Computed values

crystal  symmetry  theory  result
K4NaU3O12  Im-3m  r²SCAN  potassium 3p occupation number per atom 6.0; barycentre of the filled part of the K 3p band referenced to the Fermi energy -11.96 eV; uranium 6d occupation number per atom 1.7; barycentre of the filled part of the U 6d band referenced to the Fermi energy -3.15 eV; uranium 5f occupation number per atom 2.5; barycentre of the filled part of the U 5f band referenced to the Fermi energy -1.84 eV
Ni2CuZn  I4/mmm  r²SCAN  nickel 3d occupation number per atom 9.0; barycentre of the filled part of the Ni 3d band referenced to the Fermi energy -1.47 eV; copper 3d occupation number per atom 9.8; barycentre of the filled part of the Cu 3d band referenced to the Fermi energy -2.95 eV; zinc 3d occupation number per atom 10; barycentre of the filled part of the Zn 3d band referenced to the Fermi energy -7.22 eV
Ni3Zn2Al8  Cmmm  r²SCAN  nickel 3d occupation number per atom 8.9; barycentre of the filled part of the Ni 3d band referenced to the Fermi energy -2.56 eV; zinc 3d occupation number per atom 9.9; barycentre of the filled part of the Zn 3d band referenced to the Fermi energy -8.37 eV; aluminum 3p occupation number per atom 2.4; barycentre of the filled part of the Al 3p band referenced to the Fermi energy -3.97 eV
TlSrF5  C2/c  r²SCAN  thallium 6s occupation number per atom 0.6; band center ε_6s − E_VBM of occupied Tl states -4.54 eV; thallium 6p occupation number per atom 0.5; band center ε_6p − E_VBM of occupied Tl states -2.27 eV; fluorine 2p occupation number per atom 5.7; band center ε_2p − E_VBM of occupied F states -1.32 eV
Sr2Au4Zn3In  P-4m2  r²SCAN  indium 5p occupation number per atom 2.8; barycentre of the filled part of the In 5p band referenced to the Fermi energy -2.78 eV
Ca2CrSbO6  P21/c  r2SCAN+U  oxygen 2p occupation number per atom 5.2; band center ε_2p − E_VBM of occupied O states -3.05 eV
Sb4As3  R-3m  r2SCAN+rVV10  arsenic 4p occupation number per atom 3.4; barycentre of the filled part of the As 4p band referenced to the Fermi energy -3.72 eV
Mo4InGaC2  P-6m2  r²SCAN  molybdenum 4d occupation number per atom 5.2; barycentre of the filled part of the Mo 4d band referenced to the Fermi energy -3.41 eV; indium 5s occupation number per atom 1.0; barycentre of the filled part of the In 5s band referenced to the Fermi energy -6.39 eV; indium 5p occupation number per atom 2.1; barycentre of the filled part of the In 5p band referenced to the Fermi energy -3.87 eV
Ge2MoF8  P-1  r2SCAN+U+rVV10  fluorine 2p occupation number per atom 5.5; band center ε_2p − E_VBM of occupied F states -4.44 eV
PbAcAgS3  P2_1/m  r2SCAN+rVV10  actinium 5f occupation number per atom 0.5; band center ε_5f − E_VBM of occupied Ac states -2.85 eV; sulfur 3p occupation number per atom 4.7; band center ε_3p − E_VBM of occupied S states -2.06 eV
PaPuCl5  P2_1/m  r2SCAN+rVV10  protactinium 6d occupation number per atom 1.8; band center ε_6d − E_VBM of occupied Pa states -4.98 eV; protactinium 5f occupation number per atom 2.0; band center ε_5f − E_VBM of occupied Pa states -0.92 eV; plutonium 6d occupation number per atom 1.4; plutonium 5f occupation number per atom 5.5
TlUOBr4  C2/m  r2SCAN+rVV10  thallium 6s occupation number per atom 2.0; band center ε_6s − E_VBM of occupied Tl states -3.48 eV; thallium 6p occupation number per atom 0.6; band center ε_6p − E_VBM of occupied Tl states -2.29 eV; uranium 6d occupation number per atom 1.8; band center ε_6d − E_VBM of occupied U states -3.34 eV